Computed values

At the hybrid DFT (HSE06) level, CrTa$_{2}$S$_{6}$ (No. 12) shows a theoretical electronic band gap of 0.46 eV.
At the DFT (r2SCAN) level, Rb$_{2}$TlInF$_{6}$ (No. 225) shows an occupation n_4p per Rb atom of 6.0, an occupied Rb 4p band centre relative to the VBM of -9.79 eV, an occupation n_6s per Tl atom of 1.8, an occupied Tl 6s band centre relative to the VBM of -2.05 eV, an occupation n_6p per Tl atom of 0.4 and an occupied Tl 6p band centre relative to the VBM of -3.79 eV.
At the hybrid DFT (HSE06) level, SrZrAu$_{2}$ (No. 123) shows an E$_{form}$ of -0.53 eV/atom.
At the DFT (r2SCAN) level, La$_{3}$ZnAl$_{2}$ (No. 164) shows a color coordinate L* of 82, a CIE a* of -1, a CIE b* of -6 and a metric chroma C*$_{ab}$ of 6.
At the hybrid DFT (HSE06) level, LuSe$_{2}$Br$_{2}$ (No. 2) shows a theoretical direct band gap of 2.11 eV and a theoretical energy gap including spin-orbit interaction of 1.94 eV.
According to DFT (r2SCAN), TaW$_{3}$ (No. 123) has a dimensionless electron–phonon coupling (EPC) strength λ of 0.16, a partial λ of the lowest three phonon branches relative to λ$_{tot}$ of 28 %, a superconducting transition temperature of 0.00 K, a T$_{c}$ (anisotropic) of 0.00 K, a phonon-enhanced Sommerfeld coefficient of 3.5 mJ/(K² mol of formula units) and a DOS at E$_{F}$ summed over both spin channels of 0.32 per eV per atom.
At the DFT (r2SCAN) level, Y7Co2Bi2 (Imm2) shows an average atomic basin volume of yttrium from Bader analysis of 20.7 Å3, an average atomic basin volume of cobalt from Bader analysis of 36.2 Å3 and an average atomic basin volume of bismuth from Bader analysis of 43.0 Å3.
According to DFT (r2SCAN), Ca4GaSn (C2/c) has an average interband dielectric loss factor ε″ over the 800–2500 nm band of 20.
According to r2SCAN+rVV10 with HSE06 band edges, Sb on Te's site in Bi2WO4(TeO3)2 (C2/c) has a (+1/−1) thermodynamic transition level above the valence band edge of 1.35 eV and a (+1/−1) thermodynamic transition level below the conduction band edge of 2.55 eV.
At the DFT (r2SCAN) level, IrSbS (No. 29) (600 K) shows a lattice thermal conductivity of 9.8 W m-1 K-1, an isotopically pure lattice thermal conductivity of 9.9 W m-1 K-1, a lattice thermal conductivity at a grain size of 100 nm of 6.0 W m-1 K-1, a lattice contribution to the thermal diffusivity of 4.6 mm²/s, an isochoric volumetric heat capacity of 2.16 MJ/(m³ K) and a heat-capacity-weighted anharmonic phonon linewidth as a percentage of frequency of 0.59.
At the DFT (r2SCAN) level, Sr$_{2}$Ag$_{4}$In$_{3}$Sn (No. 115) shows a worst-axis resistivity scaling figure of merit ρ$_{0}$ × λ of 57.9 ×10⁻¹⁶ Ω m².
According to r2SCAN+rVV10, the Ca$_{2}$ScGaTe$_{5}$(100) surface (No. 36) (terminated by Ca$_{2}$ScGaTe$_{5}$ over Ca$_{2}$ScGaTe$_{5}$) has a theoretical E$_{gap}$ at the surface of 0.95 eV.
According to MACE-MPA-0 (machine-learned potential), TaAgAl (No. 74) has a Hill-averaged shear modulus G$_{H}$ of 73.49 GPa, a Young's modulus (Voigt–Reuss–Hill average) of 189.6 GPa, a ν$_{VRH}$ of 0.290, an isotropic aggregate V$_{P}$ of 4.831 km/s, a S-wave velocity of the polycrystalline material of 2.629 km/s and a Debye temperature derived from elastic moduli of 343.4 K.
According to DFT (r2SCAN), Pt2AgGe4 (C2/m) has an occupation n_4p per Ge atom of 2.6 and a band center ε_4p − E$_{F}$ of occupied Ge states of -3.87 eV.
At the DFT (r2SCAN) level, SrCu$_{2}$Se$_{2}$ (No. 139) shows an electron effective mass for density of states calculations of 0.45 m_e, a conduction-band effective DOS at 300 K of 7.5e+18 per cm³, an energy distance from the lowest conduction band to the next of 0.02 eV, a hole effective mass m$_{h}$* of 1.9 m_e, a density-of-states mass m$_{d}$* for holes of 6.7 m_e and a N$_{V}$ (300 K) of 4.4e+20 per cm³.
Experimentally, MnTiO3 (LiNbO3 structure (MnTiO3 II), R3c) has a bulk modulus of 158 GPa (isothermal). According to r2SCAN+U, MnTiO3 (C2/m) has a hydrostatic pressure coefficient of the energy gap of -24.7 meV/GPa, a theoretical slope of E$_{g}$ versus the natural logarithm of volume of 2.52 eV, a theoretical logarithmic volume derivative of the minimum direct bandgap of 2.56 eV, a normalized volume derivative of the magnetic moment, (V/M)(dM/dV) of 0.08 and a modulus of hydrostatic compression of 102 GPa.